| compound | space group | theory | result |
|---|---|---|---|
| LaTiO3 | P3m1 | SevenNet-l3i5 (machine-learned potential) | unit-cell volume 69.54 Å³; number of formula units Z 1 |
| BiSc31O64 | No. 8 | r2SCAN | cell volume V 2047 Å³; number of atoms in the cell 192 |